Simulation summary

BEEF-vdW predicts that In$_2$Sb$_2$Te$_3$Se$_3$ (space group Pm, no. 6) has a volume of the conventional unit cell (10 atoms) of 319.6 Å³.

r²SCAN+rVV10 predicts that HfInPSe$_6$ (space group P$\bar{1}$, no. 2) has a unit cell volume of 473.9 Å³ and a number of atoms in the cell of 18.

r²SCAN predicts that PbSc (space group I4$_1$/amd, no. 141) has a conventional cell volume (Z = 4) of 194.0 Å³ and a volume per atom of 24.25 Å³.

r²SCAN gives NiSc$_2$As (space group Cmcm, no. 63) a volume of the unit cell of 304.0 Å³ and a number of atoms in the cell of 16.

PBEsol predicts that GeSi$_7$ (space group R3m, no. 160) has a unit-cell volume (hexagonal axes) of 488.5 Å³, a number of formula units Z of 3 and a volume per atom of 20.36 Å³.

HSE06 gives AlScO$_3$ perovskite (space group Pnma, no. 62) a cell volume V (20 atoms) of 185.0 Å³.

PBEsol predicts that Ag2MnPbTe4 (space group I-42m) has a cell volume of 510.2 Å³, a number of formula units Z of 2 and a volume per atom of 31.89 Å³.

r²SCAN gives TiTaN (space group P3m1) a volume of the conventional unit cell (3 atoms) of 38.34 Å³ and a volume per atom of 12.78 Å³.

LDA gives perovskite MnGdO$_3$ a cell volume of 210.2 Å³ and a number of formula units Z of 4.

HSE06 predicts that Cs2TiI6 (space group Fm-3m) has a unit cell volume (36 atoms) of 1617 Å³.

BLYP gives CdZnPtRh (space group Pmmm, no. 47) a unit cell volume of 67.46 Å³, a number of atoms in the cell of 4 and a volume per atom of 16.86 Å³.

PBE gives GeSi$_{11}$ (space group Cm, no. 8) a unit cell volume (24 atoms) of 498.4 Å³.

MACE-MPA-0 (machine-learned potential) predicts that TiZrN2 (space group P-6m2) has a unit cell volume of 43.33 Å³ and a number of formula units Z of 1.

r²SCAN predicts that TiSi$_{29}$N$_{40}$ (space group Pm, no. 6) has a unit cell volume (70 atoms) of 735.0 Å³.

PET-OMat-S (machine-learned potential) gives La2Ag3AuSi4 (space group C222) a volume of the unit cell of 396.6 Å³ and a number of atoms in the cell of 20.

PBEsol predicts that B2 MoW (space group Pm$\bar{3}$m, no. 221) has a unit-cell volume of 30.96 Å³ and a number of formula units Z of 1.